Within r2SCAN+rVV10, YAgTe2 (No. 113) is found to have a d_NN(Ag–Te) of 2.88 angstrom and a d_NN(Y–Te) of 3.02 angstrom.